| Formula | Symmetry | Theory | T_c (μ* = 0.10, no 4f moments) [K] | T_c (μ* = 0.16, no 4f moments) [K] |
|---|---|---|---|---|
| ErIr3B2 | P6/mmm | r²SCAN | 8.0 | 5.6 |